Calculated properties

* scheelite-type SrMoO4, Ta-for-Mo substitution, substituted fraction x = 1/4: MS-PBEl (remark: doubtful: it includes the strain energy of another functional's geometry) substitution energy E_sub 0.26 eV
* monoclinic GaAlO3 (C2/m), (20-1) surface, ending in half a plane of Al over 2 O, from the bulk band edges: HSE06 surface ionisation energy 8.53 eV
* Y5Mg4Cu (P4/mmm): r²SCAN main component Vzz of the EFG tensor at Cu -0.91 ×10²¹ V/m², copper electric field gradient (EFG) asymmetry parameter 0.00, absolute value of eQV_zz/h at the copper nucleus 4.87 MHz, Cu NQR frequency ν_NQR (highest line) 2.43 MHz
* Rb2Tl2Te3 (C2/m): r²SCAN+rVV10 reflectance at a wavelength of 450 nm 20 %, reflectance at a wavelength of 550 nm 36 %, reflectance at a wavelength of 633 nm 48 %, reflectance at a wavelength of 650 nm 49 %
* Ba5 O4 (No. 87), neutral O vacancy, under oxygen-rich conditions: r²SCAN+rVV10 energy of formation 6.29 eV
* Cd2 Mg2 Rb1 Sb3 (No. 115): r²SCAN+rVV10 dNN(Cd–Sb) 2.84 Å, dNN(Mg–Sb) 2.84 Å, dNN(Rb–Sb) 3.94 Å
* ordered In0.5Al1.5NP (No. 156): HISS lowest q = 0 optical phonon frequency ν_opt (minus sign if imaginary) 82.81 cm-1
* SrCaGa4O8 (Imm2), at 300 K: r²SCAN lattice thermal conductivity along the a axis within a single 100 nm grain 1.5 W m-1 K-1, b-axis κph within one 100 nm crystallite 1.4 W m-1 K-1, c-axis lattice thermal conductivity of a single 100 nm grain 1.5 W m-1 K-1
* amorphous Sn0.52In0.38Zn0.1O1.71: r²SCAN+rVV10 (remark: a learned potential made the glass; this method failed its lab check; its conductivities tend to be low) Allen-Feldman thermal conductivity at 100 K 0.449 W m-1 K-1, Allen-Feldman thermal conductivity at 150 K 0.594 W m-1 K-1, Allen-Feldman thermal conductivity at 200 K 0.694 W m-1 K-1, Allen-Feldman thermal conductivity at 250 K 0.764 W m-1 K-1, Allen-Feldman thermal conductivity at 400 K 0.873 W m-1 K-1, Allen-Feldman thermal conductivity at 500 K 0.905 W m-1 K-1
* KNb3O8 (Cmcm): r²SCAN static dielectric constant ε0 16.5
* Ba2 Ca2 Li1 Zn1 (No. 38): PET-OMat-S (machine-learned potential) lowest q = 0 optical phonon frequency ν_opt (minus sign if imaginary) 44.28 cm-1
* TmAl2 (Fd-3m), (110) surface, ending in half a plane of Al over TmAl: r²SCAN isotropic part of the surface stress tensor (positive for tension) 0.8 N/m
* Ga2S3 (Imm2), N on S's site, site 4d at 0 0.33 0.24: HSE06 (remark: further charges may be stable) (0/-1) CTL above the VBM 0.43 eV, (0/-1) CTL below the CBM 2.15 eV
* Ca2 Sr3 Te6 Y1 (No. 12): r²SCAN+rVV10 main component Vzz of the EFG tensor at Ca 0.16 ×10²¹ V/m², calcium electric field gradient (EFG) asymmetry parameter 0.33, absolute value of eQV_zz/h at the calcium nucleus 0.157 MHz, Ca NQR frequency ν_NQR (highest line) 0.033 MHz
* Hf5 Nb1 Si4 (No. 83): r²SCAN dNN(Si–Si) 2.42 Å, dNN(Hf–Si) 2.69 Å, dNN(Nb–Si) 2.73 Å
* Ni1 Se6 Ta2 (No. 12): r²SCAN+rVV10 (remark: metallic, and in good metals electrons carry most of the heat) ratio of bulk modulus to shear modulus 2.09, longitudinal acoustic velocity 3.00 km/s, vt 1.62 km/s, average speed of sound 1.81 km/s, Debye temperature 193 K, κL,min 0.44 W m-1 K-1
* Y5GeS4 (I4/m): r²SCAN main component Vzz of the EFG tensor at Ge 2.04 ×10²¹ V/m², germanium electric field gradient (EFG) asymmetry parameter 0.00, absolute value of eQV_zz/h at the germanium nucleus 9.68 MHz, Ge NQR frequency ν_NQR (highest line) 1.61 MHz, main component Vzz of the EFG tensor at S -0.57 ×10²¹ V/m², sulfur electric field gradient (EFG) asymmetry parameter 0.91
* amorphous Ge14Te86: r²SCAN+rVV10 (remark: a learned potential made the glass; this method failed its lab check; its conductivities tend to be low) Allen-Feldman thermal conductivity at 600 K 0.130 W m-1 K-1
* La3 Pd20 Si6 (No. 225): r²SCAN reflectance at a wavelength of 450 nm 41 %, reflectance at a wavelength of 550 nm 48 %, reflectance at a wavelength of 633 nm 53 %, reflectance at a wavelength of 650 nm 53 %
* ZnGa12Al6 (R-3): r²SCAN ε″ (interband, 3 eV) 7.5, ε″ (interband, 5 eV) 1.6
* CuGe2Sb2As (Cm): PBEsol V/N 25.3 A^3/atom
* C16H28N2O5S (No. 1): r²SCAN+rVV10 energy above hull (E_hull) 203 meV atom⁻¹, atomisation energy per atom 4.39 eV/atom, density ρ 1.36 g/cm3
* As2 B2 N1 Sb1 (No. 44): HSE06+D3(BJ) calculated energy gap 0.00 eV
* Ca4 F10 V1 (No. 12), evaluated at temperature T = 300 K: r²SCAN+U a-axis phonon thermal conductivity κph 3.6 W m-1 K-1, phonon thermal conductivity along b 3.9 W m-1 K-1, κ_lat (c axis) 4.5 W m-1 K-1
* Li3EuMnN3 (R-3): r²SCAN VB effective density of states at room temperature 1.9e+21 cm⁻³, VB1–VB2 splitting in the spin channel of the VBM 0.03 eV, splitting between the highest spin-up and highest spin-down valence states 0.93 eV
* KTP-type KSnO(PO4), Al-for-Sn substitution, site 4a: 0.25 0.75 0.8: r²SCAN with HSE06 band edges (+1/0) CTL below the CBM 4.54 eV, (0/-1) CTL above the VBM 1.55 eV, (0/-1) CTL below the CBM 3.63 eV
* Bi1 Cu4 In3 Sb1 Sn3 (No. 6): PBEsol enthalpy of formation 0.02 eV/atom
* Bi2 S2 Te1 (No. 160), Bi vacancy, 3a (0, 0, 0.21), allowed μi giving the lowest defect ΔHf: r²SCAN+rVV10 with HSE06 band edges (remark: further charges may be stable) formation energy in the +3 charge state with the Fermi level at the valence band maximum 0.85 eV, formation energy in the +2 charge state with the Fermi level at the valence band maximum 1.03 eV, formation energy in the +1 charge state with the Fermi level at the valence band maximum 1.16 eV, formation energy in the -1 charge state with the Fermi level at the valence band maximum 2.54 eV, formation energy in the -3 charge state with the Fermi level at the valence band maximum 3.22 eV
* ε-Ag3Sn: r²SCAN percent change in lattice parameter a per 1% change in volume 0.28, axial strain εb (%) at a volume strain of 1% 0.38, relative change in cell parameter c (%) for a relative volume change of 1% 0.34
* Cu2 Ga2 Mg1 Sr1 (No. 164): r²SCAN bare Drude plasma energy 5.42 eV, minimum Drude plasma frequency over polarization directions 1.76 eV, lowest plasmon frequency 12.51 eV, −ε′/ε″ (633 nm) 0.10, αs (opaque sample) 36 %, visible transmittance T_vis at a film thickness of 10 nm 28 %
* C1 Ta1 Ti3 (No. 221): r²SCAN lowest q = 0 optical phonon frequency ν_opt (minus sign if imaginary) 151.1 cm-1
* F3 K1 Li2 (No. 139): SevenNet-l3i5 (machine-learned potential) (remark: without LO-TO splitting) highest optical phonon frequency at Γ 449 cm-1